First-principles data

According to HSE06, Cd4ZnHgSe6 [P1] has a unit cell volume (Z = 1) of 336.5 Å³.
According to r²SCAN+D4, HgBrCl [Pnma] has a unit cell volume of 358.1 Å³ and a number of atoms in the cell of 12.
According to CHGNet 0.3.0 (machine-learned potential), RuTiO4 [Cmmm] has a unit cell volume (12 atoms) of 131.6 Å³.
According to r²SCAN+rVV10, Mo5O14Cl2 [Cm] has a unit cell volume (42 atoms) of 614.9 Å³.
According to PBE, rock-salt MgSe [Fm-3m] has a unit cell volume (8 atoms) of 166.7 Å³ and a volume per atom of 20.84 Å³.
According to PBEsol, hafnium orthosilicate [F-43m] has a unit cell volume of 551.4 Å³, a number of formula units Z of 4 and a volume per atom of 22.98 Å³.
At the RPBE level, RuNiTi2 [P4/mmm] shows a unit cell volume (4 atoms) of 57.90 Å³.
At the r²SCAN level, LuCrB4 [Pbam] shows a unit cell volume (24 atoms) of 225.6 Å³.
At the r²SCAN level, MoFe2Pt3 [P4/mmm] shows a unit cell volume of 85.89 Å³ and a number of formula units Z of 1.
According to PET-OMAD-S (machine-learned potential), SnSi5Ge6 [Cm] has a unit cell volume of 534.6 Å³ and a number of formula units Z of 2.
At the r²SCAN level, MgCd5S6 [C222] shows a unit cell volume (24 atoms) of 598.6 Å³.
At the HSE06+D3 level, NaCdCl3 [R-3m] shows a unit cell volume (hexagonal axes, Z = 6) of 780.9 Å³ and a volume per atom of 26.03 Å³.